| Formula | Symmetry | Theory | Result |
|---|---|---|---|
| Tl₃CuNb₂Se₁₂ | P2₁/c | BEEF-vdW | unit cell volume (Z = 4) 2137 Å³ |
| CuCd₂InSe₄ | I4̄2m | r2SCAN+rVV10 | volume of the conventional unit cell (16 atoms) 419.7 Å³ |
| HfTiN₂ | I4₁/amd | DFT (r2SCAN) | cell volume V 170.4 Å³; number of atoms in the cell 16 |
| LaDyOSe₂ | P4/nmm | DFT (r2SCAN) | unit cell volume (10 atoms) 242.1 Å³ |
| TiCoTe₄ | P2/m | DFT-PBE | cell volume 161.9 Å³; number of atoms in the cell 6; volume per atom 26.99 Å³ |
| In(OH)3 | P31m | r2SCAN+rVV10 | conventional cell volume (14 atoms) 137.5 Å³ |
| Fr₂ZnCdAs₂ | Amm2 | DFT-PBEsol | volume of the unit cell 396.2 Å³; number of formula units Z 2 |
| RuAl₂ | P3̄m1 | rVV10 | unit cell volume (3 atoms) 45.55 Å³ |
| Ba₆HfO₈ | Fm3̄m | DFT-PBEsol | volume of the conventional unit cell (Z = 4) 1212 Å³ |
| Rb₂Cu₂TiS₄ | P4₂/mcm | r2SCAN+D3 | cell volume V 403.7 Å³; number of atoms in the cell 18 |
| Pb3HfZr2O9 | Cmmm | SevenNet-0 (machine-learned potential) | volume of the unit cell 443.5 Å³; number of atoms in the cell 30 |
| LiFe₂O₃ | P2₁ | DFT (r2SCAN) | unit cell volume (12 atoms) 131.8 Å³ |
| MoSSe | Pm | rev-vdW-DF2 | volume of the conventional unit cell 231.8 Å³; number of formula units Z 4 |
| PbZnTe₂ | P3m1 | DFT (LDA) | cell volume 406.7 Å³; number of atoms in the cell 12; volume per atom 33.89 Å³ |
| Lu₂IrB₂ | P4/mbm | DFT (r2SCAN) | unit cell volume 141.8 Å³; number of atoms in the cell 10 |
| LuB₂C | P4/mbm | DFT (r2SCAN) | unit-cell volume (Z = 4) 163.7 Å³ |
| HfPtZn | Cmcm | DFT-PBEsol | cell volume V 201.0 Å³; number of formula units Z 4 |
| Na₃LiAl₄O₈ | C2 | DFT-PBE | cell volume (32 atoms) 399.0 Å³ |
| HfWMo₂Te₈ | C2 | DFT (LDA) | unit cell volume (Z = 2) 597.5 Å³ |
| CuInSn2S4 | P21 | r2SCAN+rVV10 | cell volume V 391.8 Å³; number of atoms in the cell 16 |
| MnGa4 | Im-3m | LAK | unit-cell volume (Z = 2) 186.8 Å³ |
| orthorhombic LaInO3 | Pnma | DFT (r2SCAN) | cell volume 281.4 Å³; number of atoms in the cell 20 |
| WMoN₂ | Pmm2 | DFT-PBE | unit cell volume 41.08 Å³; number of atoms in the cell 4; volume per atom 10.27 Å³ |
| InAl₄Sb₄As | R3m | hybrid DFT (HSE06) | unit cell volume (hexagonal axes, 30 atoms) 872.7 Å³ |